Simulation summary

Compound; Space group; Case; Theory; Result
Ni4Zn3Ga2; No. 12; -; DFT-r2SCAN; density of states at the Fermi level 0.35 per eV per atom
Ni2GeO4; Fd-3m; +2% biaxial strain in the (001) plane; PET-OMat-S (machine-learned potential); lowest zone-center optical phonon frequency (negative if imaginary) 141.9 cm-1